DFT results

hybrid DFT (HSE06) run on trigonal CaAu2AgZn2 (P-3m1, no. 164) finished: unit-cell volume (6 atoms) = 117.4 Å³, volume per atom = 19.57 Å³
hybrid DFT (HSE06) run on monoclinic Cu2SiS3 (Cc) finished: unit-cell volume (Z = 4) = 427.9 Å³
DFT (r2SCAN) run on rhombohedral LiCu6O8F (R3m, no. 160) finished: unit-cell volume (hexagonal axes, 48 atoms) = 523.7 Å³, volume per atom = 10.91 Å³
DFT (LDA) run on tetragonal AuInSn (P4_2/mmc, no. 131) finished: unit-cell volume = 139.7 Å³, number of formula units Z = 2
PBE+U run on Mn2SbO5 (P-1) finished: unit-cell volume (16 atoms) = 214.2 Å³
DFT-PBEsol run on trigonal ordered In0.5Al1.5NP (P3m1, no. 156) finished: unit-cell volume (8 atoms) = 131.6 Å³
DFT (r2SCAN) run on tetragonal SrAuGe (I4_1md, no. 109) finished: unit-cell volume = 301.4 Å³, number of atoms in the cell = 12
hybrid DFT (HSE06) run on cubic HfMnRuRh (F-43m, no. 216) finished: unit-cell volume = 249.8 Å³, number of formula units Z = 4
DFT (r2SCAN) run on monoclinic Y2Rh2Al (C2/c, no. 15) finished: unit-cell volume = 403.2 Å³, number of formula units Z = 4
DFT (r2SCAN) run on trigonal WMoCAl (P3m1, no. 156) finished: unit-cell volume = 52.30 Å³, number of formula units Z = 1
DFT-PBEsol run on hcp technetium finished: unit-cell volume = 27.94 Å³, number of atoms in the cell = 2
HSE12s run on tetragonal BaTeS2 (P4mm, no. 99) finished: unit-cell volume = 113.0 Å³, number of formula units Z = 1, volume per atom = 28.26 Å³
DFT (r2SCAN) run on Mg14Rh6IrCu21 (P-1) finished: unit-cell volume (Z = 1) = 607.7 Å³
DFT (r2SCAN) run on monoclinic RbIn5S8 (C2/m, no. 12) finished: unit-cell volume = 675.9 Å³, number of formula units Z = 2, volume per atom = 24.14 Å³
MS2 run on LiScIrSb (F-43m) finished: unit-cell volume (16 atoms) = 260.8 Å³, volume per atom = 16.30 Å³
DFT-PBE run on orthorhombic HfTi2O6 (C222, no. 21) finished: unit-cell volume = 389.4 Å³, number of formula units Z = 2
rev-vdW-DF2 run on tetragonal Ba6Sb3O2 (I4/mmm, no. 139) finished: unit-cell volume (22 atoms) = 774.6 Å³
MS2 run on tetragonal YGe2 (I4/mmm, no. 139) finished: unit-cell volume = 123.2 Å³, number of formula units Z = 2, volume per atom = 20.53 Å³
DFT-PBEsol run on Mo2HfCN2 (I4/mmm) finished: unit-cell volume = 127.0 Å³, number of atoms in the cell = 12
r2SCAN+rVV10 run on monoclinic Cs4HfSiP4 (C2, no. 5) finished: unit-cell volume = 676.6 Å³, number of atoms in the cell = 20
r2SCAN0 run on cubic rubidium calcium trifluoride finished: unit-cell volume (5 atoms) = 87.40 Å³
DFT (r2SCAN) run on monoclinic CuAg2Se (C2/m, no. 12) finished: unit-cell volume (16 atoms) = 289.6 Å³, volume per atom = 18.10 Å³
DFT (r2SCAN) run on rhombohedral WAu5 (R32, no. 155) finished: unit-cell volume (hexagonal axes, Z = 3) = 308.4 Å³, volume per atom = 17.13 Å³
DFT (r2SCAN) run on cubic Zr3Al3N (Fd-3m, no. 227) finished: unit-cell volume (Z = 16) = 1844 Å³, volume per atom = 16.46 Å³